Formula & Method & Unit cell volume (12 atoms) [Å³] \\
\hline
α-CaF2 & PBE+D3 & 168.0 \\